| crystal | symmetry | case | method | theoretical minimum vertical gap between the valence and conduction bands [eV] |
|---|---|---|---|---|
| Bi₂SrO₆ | P3̄1m, no. 162 | structure from r2SCAN relaxation | PBE0 | 3.63 |